r2SCAN+rVV10 gives TaNbS (P4/nmm) a unit cell volume (Z = 4) of 204.0 Å³.

r2SCANh predicts that Ta₇V₇MoPoO₄₀ (Cm) has a cell volume V of 1824 Å³ and a number of atoms in the cell of 112.

r2SCAN+rVV10 predicts that RbCaSb (P4/nmm) has a cell volume V (6 atoms) of 241.7 Å³.

SevenNet-l3i5 (machine-learned potential) predicts that Sn₅Se₇ (C2/m) has a unit cell volume (Z = 2) of 680.6 Å³.

r2SCAN+U gives VWO₄ (Pbcn) a conventional cell volume (Z = 4) of 254.9 Å³.

PBEsol gives Al3P2As (I-4m2) a volume of the conventional unit cell of 255.0 Å³ and a number of atoms in the cell of 12.

LDA predicts that Al₃SbAs₂ (P3m1) has a unit cell volume of 145.6 Å³ and a number of formula units Z of 1.

PET-OMAD-S (machine-learned potential) gives Y₂HfB₆ (R3̄m) a unit cell volume (hexagonal axes, 27 atoms) of 298.5 Å³.

r2SCAN predicts that BaSrCdP₂ (Cmc2₁) has a cell volume of 574.2 Å³ and a number of formula units Z of 4.

r2SCAN+D3(BJ) predicts that Nb₅CN₄ (R3̄m) has a volume of the conventional unit cell (hexagonal axes, Z = 3) of 322.4 Å³.

PBEsol gives CdZnIn₄O₈ (R3m) a cell volume V (hexagonal axes) of 555.6 Å³ and a number of formula units Z of 3.

PET-MAD-S 1.6 (machine-learned potential) gives rhombohedral Bi a unit cell volume (hexagonal axes) of 220.6 Å³ and a number of atoms in the cell of 6.

r2SCAN predicts that Ta18Nb8HgBi4 (P4/mmm) has a unit cell volume of 644.2 Å³ and a number of formula units Z of 1.

PBEsol gives antiperovskite Fe₃PtN a unit cell volume of 54.69 Å³ and a number of atoms in the cell of 5.

HSE06 gives BaVO₂H (P4/mmm) a unit-cell volume (5 atoms) of 62.41 Å³.

r2SCAN+D4 predicts that ScSiTe (P4/nmm) has a unit-cell volume of 127.0 Å³ and a number of formula units Z of 2.

r2SCAN predicts that La₂YGa₂ (P4/mbm) has a volume of the conventional unit cell (Z = 2) of 287.1 Å³.

r2SCAN+D3(BJ) gives Nb₃VS₁₀ (Pm) a unit-cell volume of 314.0 Å³ and a number of formula units Z of 1.

r2SCAN+rVV10 gives C₈H₇CoN₃OS₂ (P1̄) a cell volume V of 517.9 Å³ and a number of atoms in the cell of 44.

PBEsol gives WIr₇ (Fm3̄m) a unit-cell volume (Z = 4) of 454.0 Å³.

MS2 gives cubic antiperovskite MgNi₃C a volume of the unit cell of 54.05 Å³ and a number of atoms in the cell of 5.

SevenNet-l3i5 (machine-learned potential) gives FeCo₅ (P3̄m1) a unit cell volume (6 atoms) of 63.59 Å³ and a volume per atom of 10.60 Å³.

r2SCAN predicts that MgAgP (F-43m) has a conventional cell volume of 227.4 Å³ and a number of atoms in the cell of 12.

rVV10 predicts that W₃Mo₂S₆Se₄ (Cm) has a unit cell volume (30 atoms) of 590.4 Å³.

r2SCAN gives Ru8Al3Ge4Si3 (P4mm) a cell volume of 247.7 Å³, a number of formula units Z of 1 and a volume per atom of 13.76 Å³.

MACE-MPA-0 (machine-learned potential) predicts that Y₂Zn₄Al₃Ga (C222) has a conventional cell volume of 371.3 Å³, a number of atoms in the cell of 20 and a volume per atom of 18.56 Å³.

PBEsol predicts that Be2HgSSe2 (Cmc21) has a unit cell volume of 458.1 Å³ and a number of atoms in the cell of 24.

r2SCAN+rVV10 gives C₁₆H₁₆O₂ (P2₁/c) a unit cell volume (Z = 2) of 588.9 Å³ and a volume per atom of 8.660 Å³.

LDA predicts that Mo₃InS₃ (P6₃/m) has a unit cell volume (14 atoms) of 258.4 Å³.

r2SCAN predicts that Fe₃Ni₄H (I4mm) has a volume of the conventional unit cell (16 atoms) of 159.5 Å³ and a volume per atom of 9.970 Å³.

PBEsol gives SrSi₄O₉ (C2) a volume of the unit cell of 306.1 Å³, a number of formula units Z of 2 and a volume per atom of 10.93 Å³.

PBE gives LaAgOSe (P3m1) a volume of the conventional unit cell of 95.54 Å³ and a number of formula units Z of 1.